Compound  Symmetry  Method  Result
MnK4AsCl3  #129  PBE  cell volume (Z = 2) 540.4 Å³
Zr2C  #164  HSEsol  cell volume 50.90 Å³; number of formula units Z 1
Ga2InB2As5  #160  HISS+SOC  cell volume (hexagonal axes, 30 atoms) 591.3 Å³
GaN  #187  GFN1-xTB (tight binding)  cell volume (2 atoms) 23.37 Å³
IrBiS2  #156  r2SCAN+rVV10  cell volume (4 atoms) 85.36 Å³
Sc2Sb  #129  BEEF-vdW  cell volume (Z = 2) 140.2 Å³
Sc3LaAs4Te4  #6  r2SCAN  cell volume (Z = 1) 290.6 Å³
MnInSi  P21  r2SCAN  cell volume (78 atoms) 1314 Å³; volume per atom 16.84 Å³
CuPd2Mg6  #164  r2SCAN  cell volume (9 atoms) 156.5 Å³; volume per atom 17.39 Å³
MnZn4Se4Te  #82  HSE06  cell volume (20 atoms) 496.7 Å³; volume per atom 24.84 Å³
NiLa5  #8  r2SCAN  cell volume (Z = 2) 402.4 Å³
MnTeCl6  #34  r2SCAN+rVV10  cell volume (Z = 2) 399.2 Å³; volume per atom 24.95 Å³
Hf3ThSb  #63  r2SCAN+rVV10  cell volume 1018 Å³; number of formula units Z 8
elpasolite ScNaRb2F6  -  SevenNet-l3i5 (machine-learned potential)  cell volume (Z = 4) 668.9 Å³
BaIrGa2  P63/mmc  r2SCAN+D3(BJ)-ATM+SOC  cell volume (8 atoms) 187.2 Å³
MgSiO3  #2  r2SCAN  cell volume (Z = 6) 312.9 Å³
AgCu2Au  #119  HSE06  cell volume 119.4 Å³; number of atoms in the cell 8
UFr2Se4  #139  r2SCAN+rVV10  cell volume (Z = 2) 533.3 Å³
CuHg2InSe4  I-42m  r2SCAN  cell volume (Z = 2) 431.3 Å³
Mn2Sr2OS2F2  #139  HSE06  cell volume 307.5 Å³; number of formula units Z 2; volume per atom 17.08 Å³
Cs2ZnS2  Ibam  PET-OMAD-S (machine-learned potential)  cell volume 618.2 Å³; number of formula units Z 4
Fe2TeO6  #136  PBEsol  cell volume 176.1 Å³; number of atoms in the cell 18; volume per atom 9.782 Å³
AlGa2InO6  #60  r2SCAN  cell volume (40 atoms) 435.2 Å³
SnAgCa  #187  r2SCAN  cell volume 221.0 Å³; number of atoms in the cell 9